At the r²SCAN+rVV10 level, C7H10N6O8S (P-1, triclinic) shows a volume of the unit cell (Z = 2) of 605.4 Å³.
At the MACE-MPA-0 (machine-learned potential) level, CuTi (P-6m2, hexagonal) shows a unit cell volume (Z = 1) of 29.08 Å³.
At the PBE level, TaLaO4 (P-4m2, tetragonal) shows a unit cell volume of 76.64 Å³ and a number of formula units Z of 1.
According to rVV10, MnV2O4 (Fd-3m) has a cell volume V (Z = 8) of 616.6 Å³.
At the SevenNet-l3i5 (machine-learned potential) level, Zr4VTa3C4N4 (P3m1, trigonal) shows a unit cell volume (16 atoms) of 192.5 Å³ and a volume per atom of 12.03 Å³.
At the HSE06 level, Ag3Cl2 (F-43m, cubic) shows a cell volume of 1067 Å³ and a number of atoms in the cell of 40.
At the r²SCAN level, Ba2O2H2IBr (P3m1, trigonal) shows a cell volume (8 atoms) of 201.4 Å³.
At the PBEsol level, BAlN2 (R3m, rhombohedral) shows a unit-cell volume (hexagonal axes) of 98.36 Å³ and a number of formula units Z of 3.
At the MACE-MPA-0 (machine-learned potential) level, RhZr (Pm-3m) shows a cell volume V (Z = 1) of 36.06 Å³ and a volume per atom of 18.03 Å³.
According to rev-vdW-DF2, CuCdNb4Br4F24 (P-1) has a cell volume V (Z = 1) of 577.3 Å³.
At the r²SCAN level, W2IrAlY2O12 (P21, monoclinic) shows a unit cell volume of 411.1 Å³, a number of atoms in the cell of 36 and a volume per atom of 11.42 Å³.
According to r²SCAN, YLuNBi (P4/nmm) has a cell volume of 182.1 Å³ and a number of formula units Z of 2.
At the PBE level, rhombohedral Sb (R-3m, rhombohedral) shows a unit-cell volume (hexagonal axes, 6 atoms) of 191.4 Å³.
At the PBEsol level, ordered Mg0.5Zn0.5VF5 (C2, monoclinic) shows a volume of the conventional unit cell (28 atoms) of 344.4 Å³ and a volume per atom of 12.30 Å³.
At the r²SCAN level, HgBa2H6 (Fm-3m, cubic) shows a cell volume (Z = 4) of 549.4 Å³.
According to PBEsol, GdPdZn2Al (Imm2) has a unit cell volume (10 atoms) of 180.5 Å³.
According to r²SCAN+D4, Ga2TeSe (P63mc) has a unit cell volume of 220.5 Å³, a number of formula units Z of 2 and a volume per atom of 27.56 Å³.
According to PBE, GaSr2SbO6 (P4/mmm, tetragonal) has a cell volume V (10 atoms) of 128.5 Å³.
According to RPBE, HfN (P63/mmc, hexagonal) has a unit cell volume (Z = 2) of 49.81 Å³.
According to r²SCAN, AgRbGeF6 (P312, trigonal) has a cell volume of 163.6 Å³ and a number of atoms in the cell of 9.
At the BEEF-vdW level, BeMgGe2As4 (I-4, tetragonal) shows a unit cell volume of 371.0 Å³ and a number of atoms in the cell of 16.
At the PBE level, PbTaS2 (P63/mmc, hexagonal) shows a cell volume of 177.5 Å³, a number of atoms in the cell of 8 and a volume per atom of 22.19 Å³.
According to AM05, MgO (P3m1, trigonal) has a volume of the unit cell of 147.1 Å³, a number of formula units Z of 6 and a volume per atom of 12.26 Å³.
At the MACE-MPA-0 (machine-learned potential) level, AlKO2 (Pna21, orthorhombic) shows a volume of the unit cell (Z = 4) of 243.2 Å³ and a volume per atom of 15.20 Å³.
At the r²SCAN level, URu2B2C (I4/mmm) shows a conventional cell volume (12 atoms) of 148.2 Å³.
At the PET-OMat-S (machine-learned potential) level, ordered BaAgP0.5As0.5 (Amm2, orthorhombic) shows a volume of the unit cell (12 atoms) of 331.5 Å³.
According to r²SCAN, TlAlF4 (P4/mmm) has a conventional cell volume of 83.92 Å³, a number of atoms in the cell of 6 and a volume per atom of 13.99 Å³.
At the r²SCAN+rVV10 level, MgSb2Se4 (Cmc21, orthorhombic) shows a volume of the unit cell of 753.8 Å³, a number of atoms in the cell of 28 and a volume per atom of 26.92 Å³.
According to PET-OMat-S (machine-learned potential), SnGaLaCa (Amm2, orthorhombic) has a cell volume V of 238.0 Å³ and a number of formula units Z of 2.
At the r²SCAN level, Cd4P6ICl (C2) shows a cell volume of 563.2 Å³, a number of formula units Z of 2 and a volume per atom of 23.47 Å³.
According to r²SCAN, Fe5CoPd2Ni2 (P4/mmm) has a unit cell volume (10 atoms) of 123.3 Å³.
At the HISS level, NbRb2SeI2Br3 (Fmm2, orthorhombic) shows a unit cell volume of 1318 Å³, a number of atoms in the cell of 36 and a volume per atom of 36.62 Å³.